{"compound": "CrCsF6Mg", "space_group": "#149", "method": "r²SCAN+U", "Mg NQCC (absolute value) [MHz]": 2.65, "highest zero-field quadrupole resonance frequency of the Mg nuclei [MHz]": 0.796, "principal EFG component V_zz at the Cr site [×10²¹ V/m²]": 0.75, "Cr-site field-gradient asymmetry parameter": 0.00, "Cr NQCC (absolute value) [MHz]": 2.72, "highest zero-field quadrupole resonance frequency of the Cr nuclei [MHz]": 1.36}
{"compound": "Ag2BaPt", "space_group": "#160", "method": "DFT-r2SCAN", "ε_1 at 633 nm": 0.07, "imaginary part of the relative permittivity at 633 nm": 8.2}
{"compound": "VMoRu", "space_group": "P4/nmm", "method": "DFT-r2SCAN", "remark": "metallic, and in good metals electrons carry most of the heat", "ratio of bulk to shear moduli (K/G)": 2.28, "speed of longitudinal sound waves [km/s]": 6.47, "transverse wave speed c_T [km/s]": 3.40, "mean sound velocity v_m [km/s]": 3.81, "Debye temperature θ_D [K]": 468, "minimal lattice thermal conductivity (k_min) [W/(m K)]": 1.3}
{"compound": "GeNi3Ta2", "space_group": "#194", "method": "DFT-r2SCAN", "absorptive part of the interband relative permittivity at 0.5 eV": 59, "absorptive part of the interband relative permittivity at 0.75 eV": 44, "absorptive part of the interband relative permittivity at 1 eV": 45, "absorptive part of the interband relative permittivity at 1.25 eV": 43, "absorptive part of the interband relative permittivity at 1.5 eV": 36, "absorptive part of the interband relative permittivity at 2 eV": 22}
{"compound": "CuRuTi", "space_group": "#107", "method": "DFT-PBEsol", "c13 [GPa]": 152.2, "c33 [GPa]": 251.1, "c44 [GPa]": 67.40, "direction-averaged Drude plasma frequency [eV]": 3.865, "basal-plane Drude plasma energy ħω_p [eV]": 3.219, "ħω_p,c [eV]": 4.909}
{"compound": "Cu5Sc6", "space_group": "#71", "method": "DFT-r2SCAN", "Sc 3d orbital occupancy per atom": 1.9, "DOS-weighted average of E − E_F over occupied Sc 3d states [eV]": -1.76, "Cu 3d orbital occupancy per atom": 9.7, "DOS-weighted average of E − E_F over occupied Cu 3d states [eV]": -3.48}
{"compound": "(10-11) BaHf4S8 surface", "space_group": "#166", "system": "terminated by 2 S over 2 Hf and, on the other side, terminated by 2 S over BaHf2", "method": "r²SCAN+rVV10", "mean E_surf [J/m2]": 0.79, "azimuthally averaged mean surface stress (tensile > 0) [N/m]": 1.0}
{"compound": "C2GaTaTi2", "space_group": "#194", "method": "DFT-r2SCAN", "mean Bader atomic volume of titanium [Å³]": 9.6, "mean Bader atomic volume of tantalum [Å³]": 10.9, "mean Bader atomic volume of gallium [Å³]": 22.1, "mean Bader atomic volume of carbon [Å³]": 12.2}